First-principles data

orthorhombic NbCu3Se2S2 in Cmm2, no. 35 by GGA-PBEsol -> unit cell volume 334.6 Å³, number of formula units Z 2, volume per atom 20.91 Å³
monoclinic GaInLi2S4 in Pc, no. 7 by r2SCAN+rVV10 -> cell volume 338.1 Å³, number of formula units Z 2
trigonal AlScAg2O4 in P-3m1, no. 164 by revPBE -> volume of the unit cell (8 atoms) 104.8 Å³, volume per atom 13.10 Å³
trigonal ordered HgS0.5Te0.5 in P3m1, no. 156 by Stillinger-Weber (force field) -> unit cell volume 232.1 Å³, number of atoms in the cell 8
tetragonal TiWO4 in I-4m2, no. 119 by r²SCAN -> unit-cell volume 132.1 Å³, number of formula units Z 2, volume per atom 11.01 Å³
tetragonal TaScO4 in P-4m2, no. 115 by MACE-MPA-0 (machine-learned potential) -> unit cell volume (6 atoms) 64.60 Å³
rhombohedral NaCsBC3 in R-3m, no. 166 by r2SCAN+rVV10 -> conventional cell volume (hexagonal axes, Z = 6) 1137 Å³
Sr2NF in R-3m by PBE+D4 -> cell volume (hexagonal axes) 229.3 Å³, number of atoms in the cell 12, volume per atom 19.11 Å³
orthorhombic Ga3Co2Zr in Cmcm, no. 63 by r²SCAN -> unit-cell volume (Z = 4) 349.9 Å³
orthorhombic GaTa3N in Cmcm, no. 63 by HSE -> unit cell volume (Z = 4) 284.5 Å³
orthorhombic Mn2NaO4 in Imma, no. 74 by r²SCAN -> volume of the unit cell (Z = 4) 308.3 Å³
GeTiO4 in P-4m2 by rigid-ion Morse (force field) (remark: doubtful: it relaxed to a cell whose proportions differ from the given one's by over 8%) -> cell volume V (Z = 1) 66.29 Å³
PdNi2 in P-3m1 by EAM (force field) -> unit cell volume 37.45 Å³, number of atoms in the cell 3
hexagonal W2N3 by r2SCAN+rVV10 -> unit cell volume (Z = 2) 111.3 Å³
InN by GFN1-xTB (tight binding) -> volume of the conventional unit cell (Z = 2) 69.68 Å³
AlB2-type VB2 in P6/mmm by HSE -> cell volume V (Z = 1) 22.86 Å³
rhombohedral SnF3 in R-3, no. 148 by r²SCAN -> conventional cell volume (hexagonal axes, 24 atoms) 409.0 Å³, volume per atom 17.04 Å³
orthorhombic InBr in Cmcm, no. 63 by rVV10 -> unit cell volume (8 atoms) 264.1 Å³
orthorhombic SnBa2 in Pnma, no. 62 by r²SCAN -> unit-cell volume 532.9 Å³, number of formula units Z 4
alpha-Bi2O3 in P2_1/c, no. 14 by r2SCAN+U -> conventional cell volume 334.0 Å³, number of atoms in the cell 20
orthorhombic FeSeO4 in Pmn2_1, no. 31 by HSE (remark: not the ground state) -> unit cell volume (Z = 2) 148.0 Å³, volume per atom 12.33 Å³
hexagonal HgAuNa in P-6m2, no. 187 by RPBE -> unit cell volume (3 atoms) 68.31 Å³
orthorhombic Cd3Y2Si in Pmc2_1, no. 26 by r²SCAN -> unit cell volume (12 atoms) 277.4 Å³
rhombohedral ordered ZnS0.25Te0.75 in R3m, no. 160 by Stillinger-Weber (force field) -> unit cell volume (hexagonal axes) 627.2 Å³, number of atoms in the cell 24